## CaIn2S4 (calcium indium sulfide) in Pnma
r2SCAN+rVV10 results
binding energy of a hydrogen-like donor: 41.7 meV
orbital radius of a hydrogen-like donor: 17.1 Å
static permittivity that screens a point charge: 10.1

## Al2Sc3N5 in C2/m
GGA-PBEsol results
bulk modulus: 221 GPa

## Ti5H4S2 in I4/mmm
GGA-PBEsol results
bulk modulus: 107 GPa

## Pt15Zn4Sn in P4/mmm
r²SCAN results
states at the Fermi level: 0.80 per eV per atom

## K3AgS2 in R-3c
r2SCAN+rVV10 results
shear modulus: 9.3 GPa
Young's modulus: 24.6 GPa
Poisson ratio: 0.32
density: 2.58 g/cm³
hydrostatic bulk modulus: 22.4 GPa
universal anisotropy index: 0.49

## Mg3Sn in P63/mmc
r²SCAN results
interband ε2 (3 eV): 10
interband ε2 (5 eV): 1.7

## D019 MoIr3, +1.5% biaxial strain in the (0001) plane, other dimensions held
r²SCAN results
density of states within about 0.2 eV of the Fermi level: 0.604 states/eV per atom
energy relative to the unstrained cell: 16.26 meV/atom
mean in-plane stress, positive in tension: 11.65 GPa

## YRh4Ag in F-43m
HSE results
calculated band gap: 0.00 eV

## Ta2O3(TeO3)2 in P21/c, point defect F_O, site 4e at 0.28 0.07 0.91, in the growth that favours it most
r2SCAN with HSE06 band edges results
remark: further charges may be stable
formation energy with Fermi level in mid gap: 0.01 eV

## Mn2IBr3 in P-3m1
r2SCAN+U+rVV10 results
Curie Weiss temperature: 5.5 K

## YAg2Ga2 in I4/mmm
r²SCAN results
states at the Fermi level per eV per atom of its element (Y 4d): 0.90
states at the Fermi level per eV per atom of its element (Ag 4d): 0.085
states at the Fermi level per eV per atom of its element (Ga 4s): 0.047
states at the Fermi level per eV per atom of its element (Ga 4p): 0.47

## CuWO4 (copper tungstate) in P-1
r2SCAN+U results
field gradient Vzz (Cu): -16.1 ×10²¹ V/m²
field gradient's asymmetry (Cu): 0.03
quadrupole coupling size (Cu): 85.4 MHz
highest NQR line (Cu): 42.7 MHz
field gradient Vzz (W): 21.7 ×10²¹ V/m²
field gradient's asymmetry (W): 0.94

## a-AlSiO (atomic ratio Al:Si:O = 25:12.5:62.5), point defect Ag_i, mean over sites
HSE results
remark: this method failed its lab check; a learned potential made the glass; HSE06 spreads holes too much in silica
transition level above valence band (+1/0): 4.53 eV
transition level below conduction band (+1/0): 1.20 eV
transition level above valence band (0/-1): 4.23 eV
transition level below conduction band (0/-1): 1.51 eV
transition level above valence band (+1/-1): 4.38 eV
transition level below conduction band (+1/-1): 1.36 eV

## alpha-silver antimony sulfide(110) surface in C2/c
r²SCAN results
surface energy: 0.29 J/m²

## HfNbB2 in Amm2
the bands' velocities (r2SCAN, with PBEsol's spin-orbit correction) results
plasma energy in r2SCAN, with any correction for spin-orbit coupling: 4.86 eV

## AgRh5Se8 in F-43m, point defect Te_Se (next to 4 Rh), 12.5% Te
vdW-DF3-opt2 results
density of states within about 0.4 eV of the Fermi level: 0.536 states/eV per atom

## NaLiSn2Br6 in R3
r2SCAN+rVV10 results
electrons per atom (filled shells, Sn 5s): 1.9
band centre from the valence band top (filled shells, Sn 5s): -5.02 eV
electrons per atom (filled shells, Sn 5p): 1.5
electrons per atom (filled shells, Br 4p): 5.5
band centre from the valence band top (filled shells, Br 4p): -2.28 eV

## Zn0.625Mg0.375O–Zn0.8125Mg0.1875O heterointerface on GaN(0001)
HSE06 + spin-orbit coupling results
remark: this method failed a lab check: barrier for holes
hole barrier from the first layer into the second: -0.196 eV

## La4Pt3Te in P63/mmc
r²SCAN results
mean Bader basin volume (La): 22.6 Å³
mean Bader basin volume (Pt): 33.6 Å³
mean Bader basin volume (Te): 43.0 Å³

## trigonal CaCd2P2 (10-11) on a tetragonal MgGeP2 (110) substrate
r2SCAN+rVV10 with HSE06 band edges results
valence offset (film less substrate): 0.85 eV
conduction offset (film less substrate): 0.39 eV

## LaNiSi in P63/mmc
r²SCAN results
resistivity times mean free path along worst axis: 26.8 ×10⁻¹⁶ Ω m²

## LaWBO6 in P21, neutral O vacancy, O-rich
r²SCAN results
formation energy: 5.36 eV

## Mg3ZnTe4 in P-43m, +4.5% biaxial strain in the (111) plane
r²SCAN results
energy relative to the unstrained cell: 28.86 meV/atom
mean in-plane stress, positive in tension: 3.018 GPa

## LaYRhIr in F-43m
r²SCAN results
volume: 21.5 Å³ per atom

## NaLiInF5 in C2/c
r²SCAN results
formation energy: -2.95 eV per atom

## WMoO6(001) surface in P21/m
HSE06, as a correction to r2SCAN+U+rVV10 results
surface ionisation energy by HSE06: 9.61 eV
surface electron affinity by HSE06 at the most stable face: 6.88 eV

## InAlAs2 in R3m, point defect Vac_As, site 3a at 0 0 0.62, in the growth that favours it most
r2SCAN+rVV10 with HSE06 band edges results
formation energy with Fermi level at valence band top (charge +3): 2.13 eV
formation energy with Fermi level at valence band top (charge +1): 1.30 eV
formation energy with Fermi level at valence band top (charge 0): 1.83 eV
formation energy with Fermi level at valence band top (charge -1): 2.60 eV
formation energy with Fermi level at valence band top (charge -2): 4.15 eV
formation energy with Fermi level at valence band top (charge -3): 5.80 eV

## Fr2RbPuCl6 in Fm-3m
r2SCAN+rVV10 results
site moments (Pu): 4.68 μB

## BeTe (beryllium telluride) in P63mc
r2SCAN+rVV10 results
lattice thermal conductivity in its best direction at 300 K by the Boltzmann equation in r2SCAN: 62.25 W/(m K)

## K2BaFeO4 in I-4
r2SCAN+U results
hole mass (in the ab plane): 20 m_e
hole mass (along c): 28 m_e

## Ba2N2Br in C2/c
r²SCAN results
bulk modulus: 40 GPa

## Ag2SiS3 in Cmc21
MACE-MPA-0 (machine-learned potential) results
bulk modulus: 50 GPa